Compound  Space group  Method  Smallest direct energy gap from single-shot GW with r²SCAN orbitals and eigenvalues [eV]  E_g,dir − E_g (G0W0 on r2SCAN) [eV]
Ca4MgO5  C2/m  G0W0@r2SCAN  6.88  0.09